Computed values

With r2SCAN, we obtain for Cs3MgH5 in No. 140 an E above hull of 0.0 meV atom⁻¹, a cohesive energy E_c of 2.03 eV per atom and a ρ of 3.21 g/cm³.

Calculations on Na2CdGe2S6 in No. 9 with r2SCAN (remark: without LO-TO splitting) yield a highest-frequency Γ mode without LO–TO splitting of 430 1/cm.

With r2SCAN, we obtain for a Cr3Ga/AlGaAs2(001) stack an interfacial energy of 1.80 J/m^2.

With r²SCAN+U+rVV10, we obtain for CrI2Cl in C2/m a hole effective mass parallel to the layers of 1.3 m_e, a hole density-of-states effective mass of 1.1 m_e, a valence-band effective DOS at 300 K of 2.9e+19 cm^-3, an energy offset ΔE to the next same-spin valence band of 0.48 eV and an E_VBM − E_VBM(opposite spin) of 0.13 eV.

Calculations on Ag2HgGeSe3S in No. 8 with HSE06 yield a theoretical E_gap of 0.8 eV.

With r2SCAN, we obtain for pseudowollastonite (CaSiO3) in C2/c a one-dimensional rms displacement of Ca atoms at 0 K of 0.050 Å, a one-dimensional rms displacement of Si atoms at 0 K of 0.042 Å and a one-dimensional rms displacement of O atoms at 0 K of 0.061 Å.

Calculations on Al4SnSb2Te in No. 121 with the study of doping limits (r²SCAN+rVV10, against HSE06's band edges) yield an E_C − E_F at the n-type doping limit of 0.773 eV and a VBM-referenced Fermi energy at the hole-doping limit of 0.72 eV.

Calculations on Nb3Mn3ZnSi2 in No. 62 with r²SCAN+DMFT at 600 K with a fixed double counting, paramagnetic yield a paramagnetic DMFT band gap of 0.0 eV, a largest equal-time local moment along one axis in DMFT of 2.73 μ_B and a maximum single-axis long-lived local moment of the paramagnetic phase from DMFT of 2.11 μ_B.

With r²SCAN + spin-orbit coupling, we obtain for NbVPd2 in P4/mmm a magnetocrystalline anisotropy energy per unit volume of 0.31 MJ/m³ and a magnetocrystalline anisotropy (MCA) of 0.12 meV per magnetic atom.

Calculations on SrSnVO5 in C2/c with r²SCAN+U yield an E above hull of 54 meV atom⁻¹, a ρ of 5.08 g/cm³ and a ΔE_f with SOC of -2.537 eV per atom.

Calculations on ZnAl2SeS3 in No. 1 with r2SCAN yield a clamped-ion dielectric permittivity ε(∞) of 4.96, an ionic dielectric constant of 2.73, a RI of 2.23, a double refraction of 0.016, an electronic zero-frequency reflectivity R(0) of 0.145 and an electronic contribution to the polarizability of 20.6 Å³ per formula unit.

With r²SCAN with HSE06 band edges, we obtain for Cr on Al's site in Al3O3N in R-3m (site 9d at 0.5 0 0.5) (remark: further charges may be stable) a full width at half maximum of the emission band at 300 K for electron capture at charge +1 of 0.69 eV.

With r2SCAN, we obtain for NaYbS2 in No. 166 an incompressibility of 48 GPa.

Calculations on LaScPt2O8 in No. 2 with r2SCAN yield an electronic DOS in a window of about ±0.4 eV centered on the Fermi energy of 0.502 states/eV per atom.

With r2SCAN, we obtain for Ta5W4Ir in P4/mmm an electronic DOS at the Fermi energy of 0.51 per eV per atom.

With r2SCAN, we obtain for Ge2O3F2 in No. 2 a square root of the a-axis mean-square displacement of Ge at 298 K of 0.058 Å, an rms displacement of Ge along the b axis at 298 K of 0.054 Å, a square root of the c-axis mean-square displacement (MSD) of Ge at 298 K of 0.059 Å, a square root of the a-axis mean-square displacement of O at 298 K of 0.068 Å, an rms displacement of O along the b axis at 298 K of 0.066 Å and a square root of the c-axis mean-square displacement (MSD) of O at 298 K of 0.068 Å.

With r2SCAN, we obtain for τ-Ti3Ni20B6 a temperature coefficient of resistivity at 300 K of 0.41 % per K, a ρ(77 K) of 4.4 μΩ cm, an electrical resistivity ρ at 300 K of a 8 nm wire oriented along the most favourable of the three axes of 64 μΩ cm, a current-weighted MFP at 300 K of 3.8 nm, a Drude relaxation time at 300 K of 16 fs and a Wiedemann–Franz estimate of κ_e at T = 300 K of 16 W/(m K).

With PBEsol, we obtain for HgZn5S3Se3 in No. 156 (remark: without LO-TO splitting) a highest-frequency Γ mode without LO–TO splitting of 328 1/cm.

Calculations on NaCu3Te2 in No. 166 with r2SCAN yield a max. EO coefficient r_ij of 0.00 pm/V, a maximum n³r of 0.00 pm/V and a maximum n³r/ε with ε along the applied field of 0.00 pm/V.

Calculations on Sr10Fe5WMo4O30 in No. 2 with r²SCAN+U yield a shear modulus μ of 62.5 GPa, a Young's modulus of 166 GPa, a Poisson's ratio σ of 0.33, a ρ of 5.91 g/cm³, an inverse volume compressibility of 159 GPa and a universal anisotropy index A^U of 0.41.

With HSE06, we obtain for the (100) surface of SrS3 in No. 41 (13.5 Å thick layer) a specific surface energy of 0.3 J/m^2.

With r2SCAN, we obtain for HfZr5Si4 in No. 38 a theoretical E_gap of 0.0 eV.

Calculations on Cs3NaU3S8 in R-3m with r²SCAN+rVV10 yield a valence-band effective DOS at 300 K of 6.1e+20 cm^-3, an energy offset ΔE to the next same-spin valence band of 0.00 eV and an E_VBM − E_VBM(opposite spin) of 1.48 eV.

Calculations on Na5LuMo4O16 in No. 88 with HSE06 yield a theoretical min. direct gap of 5.29 eV and a theoretical band gap with SOC of 5.28 eV.

With r²SCAN with HSE06 band edges, we obtain for substitutional Cr on the Na site in RbNa2BO3 in No. 59 (in the growth limit that most favours this defect) a formation energy with the Fermi level at midgap of 1.14 eV.

Calculations on TlCuZrSe2S in No. 63 with r2SCAN yield an incompressibility of 44 GPa.

Calculations on V3NiP4 in No. 6 with r2SCAN yield a cell volume per atom of 13 A^3/atom.

Calculations on HfPd4Au in No. 216 with HSE06 (remark: without LO-TO splitting) yield a highest-frequency Γ mode without LO–TO splitting of 344 1/cm.

With r²SCAN+rVV10, we obtain for Hg2AsCl2 in C2/m an E above hull of 0.0 meV atom⁻¹, a cohesive energy E_c of 2.03 eV per atom, a ρ of 7.18 g/cm³ and a ΔE_f with SOC of -0.597 eV per atom.

Calculations on an isolated Ga solute atom in DyRu2Si2 in No. 139 with r2SCAN (remark: it replaces Si) yield an E_sol at the solubility limit of 0.16 eV and a volume change of the host lattice of 3.1 Å³ per solute atom.

With r2SCAN, we obtain for Ta3Nb2Mo in No. 11 an interband ε_2 at 3 eV of 20 and an interband ε_2 at 5 eV of 19.

With PBEsol, we obtain for substitutional Bi on the Pb site in PbTe3 in No. 129 (on 1 of 8 sublattice sites) an electronic DOS in a window of about ±0.4 eV centered on the Fermi energy of 0.453 states/eV per atom.